First-principles data

r2SCAN+rVV10 run on Cs3NaAg2Bi2 [Pm] finished: shortest Ag–Bi bond length = 2.76 angstrom, shortest Na–Bi bond length = 3.52 angstrom, shortest Cs–Bi bond length = 3.65 angstrom, shortest Cs–Na bond length = 3.82 angstrom, shortest Cs–Ag bond length = 3.84 angstrom
HSE06 hybrid DFT run on 2H-SnS2 [P-3m1], P on S's site (remark: further charges may be stable) finished: (3+/-) charge transition level above the VBM = 1.33 eV, (3+/-) charge transition level below the CBM = 0.98 eV
r2SCAN+rVV10 run on ZnWO₄(010) [P2/c]/PtO₂(100) [Pnnm] interface finished: interfacial work of separation = 0.752 J m-2, shortest interatomic distance across the interface = 1.96 angstrom, potential step due to the interface dipole = -1.22 eV
r2SCAN+rVV10 run on PaHg₃Se₂F₆ [C2/m, monoclinic] finished: mercury 5d occupation number per atom = 9.9, barycentre of the filled part of the Hg 5d band referenced to the valence band edge Ev = -6.91 eV, protactinium 6d occupation number per atom = 1.3, barycentre of the filled part of the Pa 6d band referenced to the valence band edge Ev = -7.06 eV, protactinium 5f occupation number per atom = 1.3, barycentre of the filled part of the Pa 5f band referenced to the valence band edge Ev = -5.82 eV
r2SCAN+rVV10 run on Ba₂ZnN₂(001) [I4/mmm]/CuPN₂(101) [I4̄2d] interface finished: interfacial work of separation = 1.85 J m-2, shortest interatomic distance across the interface = 1.83 angstrom, potential step due to the interface dipole = -3.12 eV
r2SCAN+rVV10 run on non-crystalline Sb-Se (44 at.% Se, balance Sb) (remark: a learned potential made the glass) finished: harmonic vibrational heat capacity per unit mass at 500 K = 0.240 kJ/(kg K), harmonic vibrational heat capacity per unit mass at 600 K = 0.240 kJ/(kg K)
r2SCAN+rVV10 run on Zr₂Te₃ [R3̄, rhombohedral] finished: density ρ = 6.62 g cm⁻³, energy relative to competing phases = 2 meV atom⁻¹, cohesive energy = 4.97 eV atom⁻¹, density of states at the Fermi energy = 0.43 per eV per atom
r2SCAN meta-GGA run on InPt₄ [I4/m, tetragonal] finished: average Bader volume per Pt atom = 16.9 Å^3, average Bader volume per In atom = 12.9 Å^3
r2SCAN meta-GGA run on Hf₂AsN [R3m, rhombohedral] finished: density of states at the Fermi energy including spin-orbit interaction = 0.06 per eV per atom
r2SCAN+rVV10 run on CaAgP(101̄0) [P6̄2m]/BaTiO₃(100) [P4mm] interface finished: interfacial work of separation = 1.81 J m-2, shortest interatomic distance across the interface = 2.29 angstrom, potential step due to the interface dipole = -1.61 eV
HSE06 hybrid DFT run on rubidium tin trichloride (RbSnCl₃) [P2₁/m, monoclinic], (100)-oriented surface, film thickness 11.0 Å finished: computed min. direct gap = 4.332 eV
r2SCAN meta-GGA run on a-Cu-Ni-P (19 at.% Ni and 15 at.% P, balance Cu) (remark: a learned potential made the glass) finished: density ρ = 8.19 g cm⁻³
r2SCAN meta-GGA run on gallium(III) nitride (GaN), C substitutional on Ga paired with a P substitutional on N (remark: C_Ga–P_N(+1) can rearrange into a lower defect; C_Ga–P_N can rearrange into a lower defect; at or just beyond a band edge in HSE06) finished: (+/0) charge transition level above the VBM = 2.53 eV
r2SCAN+rVV10 run on C₅H₉N₂O₈Tm [C222₁, orthorhombic] (remark: 4f levels left out) finished: distance to the convex hull = 122 meV atom⁻¹, density ρ = 2.65 g cm⁻³
r2SCAN meta-GGA run on HfBiLiS₄ [Imma, orthorhombic] finished: energy offset between the first and second valence bands = 0.13 eV
r2SCAN+U run on TaZrCr₂O₈ [Cmmm, orthorhombic] finished: density of states at the Fermi energy including spin-orbit interaction = 0.26 per eV per atom
r2SCAN meta-GGA run on Ag6ZnIn3 [P21/m] finished: computed band gap = 0.00 eV
HSE06 hybrid DFT run on Li4DyY3S8 [R-3m] (remark: 4f levels left out) finished: computed band gap = 2.88 eV
r2SCAN meta-GGA run on Ir₂YGe₄ [Pnma, orthorhombic] finished: shortest Ir–Ge bond length = 2.51 angstrom, shortest Y–Ge bond length = 2.92 angstrom
r2SCAN+rVV10 run on Cs3K [P63/mmc], (10-10) surface finished: E_vac − EF = 2.05 eV
r2SCAN meta-GGA run on SiB3 [Imma] finished: bulk modulus B = 163 GPa
HSE06 hybrid DFT run on metallic rhodium (Rh), ε_[110] = +1%, uniaxial finished: electronic DOS in a window of about ±0.2 eV centered on the Fermi energy = 0.901 states/eV per atom, mean magnitude of the group velocity on the Fermi surface = 7.891 10⁵ m/s
r2SCAN meta-GGA run on Sr4Mg6F19 [I23] finished: average on-site harmonic force constant for strontium = 66 N/m, average on-site harmonic force constant for magnesium = 206 N/m, average on-site harmonic force constant for fluorine = 95 N/m
vdW-DF3-opt2 run on ScPd5S [P4/mmm] finished: volume per atom = 15.7 Å³/atom